DFT results

At the r2SCAN meta-GGA level, Ti3BTe (#11) shows a nearest neighbours (B–B) of 1.93 Å, a nearest neighbours (Ti–B) of 2.33 Å and a nearest neighbours (Ti–Te) of 2.70 Å. At the r2SCAN+U shifted to the HSE06 gap level, Cs2LiCr3F12 (R-3m) shows a refractive index at 589 nm (across c) of 1.52 and a refractive index at 589 nm (along c) of 1.56. According to HSE06 + spin-orbit coupling, n-type conduction in alpha-V2O5 (#59) has a Seebeck coefficient at 900 K (doping 1e+18 per cm³) of -781 μV/K, a Seebeck coefficient at 900 K (doping 1e+19 per cm³) of -583 μV/K, a Seebeck coefficient at 900 K (doping 1e+20 per cm³) of -385 μV/K and a Seebeck coefficient at 900 K (doping 1e+21 per cm³) of -193 μV/K. At the r2SCAN meta-GGA level, LaCeN2 (R-3m) (remark: the magnetic order is undecided) shows a largest atomic moment of 0.47 μB, a magnetisation of 0.00 T, a size of the spin polarisation at Fermi level of 0.00 % and a lead of parallel spins over the best other order of -2 meV per magnetic atom. According to HSE06 hybrid DFT, Li2(N2H4)(BH4)2 (P212121) has a theoretical layer band gap of 6.72 eV. At the r2SCAN+rVV10 level, the potassium promethium bismuth selenide K2PmBiSe4 (#10) shows a nearest neighbours (Pm–Se) of 2.95 Å, a nearest neighbours (Bi–Se) of 2.96 Å and a nearest neighbours (K–Se) of 3.28 Å. According to r2SCAN meta-GGA, Heusler MnCo2Si (Fm-3m) (+0.5% biaxial strain in the (001) plane) has a density of 7.627 g/cm³, a mean distance to the nearest neighbour of 2.422 Å, a shortest distance from Mn to its first shell of neighbours of 2.422 Å, a longest distance from Mn to its first shell of neighbours of 2.422 Å and a strain normal to the (001) plane of -0.528 %. According to PBEsol+DMFT, the Ta_V defect in MoVSe2Te2 (#187) (1 in 4) has a largest lasting moment of a d shell in the paramagnet of 0.897 μB and a largest instantaneous moment of a d shell of 1.991 μB. According to r2SCAN meta-GGA, intermetallic YMg2Zn2 (#139) has a unscreened plasma energy of free electrons of 6.23 eV, a least unscreened plasma energy over polarisations of 5.55 eV, a lowest plasmon of 12.22 eV, a plasmonic quality −ε1/ε2 at 633 nm of 0.85, a sunlight absorbed by an opaque piece of 31 % and a daylight through a 10 nm film of 34 %. According to r2SCAN+rVV10, the potassium copper technetium chloride KCuTcCl6 (#163) has a magnetic moment of 0.00 μB per atom. According to r2SCAN with hybrid band edges, amorphous Si0.8Hf0.2O1.22N0.52 on GaN (remark: a learned potential made the glass) has a hole barrier of 0.568 eV. According to PET-MAD-S 1.6+D3(BJ) (machine-learned potential), K2MgH3F (#71) (at 3 GPa) has a volume of 13.8 Å³ per atom. According to r2SCAN meta-GGA, the tantalum silicide Ta3Si (#86) (at 600 K) has a median free path (heat carriers) of 29 nm, a median speed (heat carriers) of 2.2 km/s and a median lifetime (heat carriers) of 19 ps. According to r2SCAN meta-GGA, intermetallic TiNbIrPt (#47) has a states at the Fermi level of 0.90 per eV per atom. At the r2SCAN meta-GGA level, NiCuSi (P63/mmc) shows a formation energy of -0.27 eV per atom. At the r2SCAN+rVV10 level, intermetallic CuBi (#51) shows a volume of 21.6 Å³ per atom.